Ti2Ta2C3 in C2/m
functional: r²SCAN
mean distance from the Ti site to its 4 nearest neighbours: 2.129 Å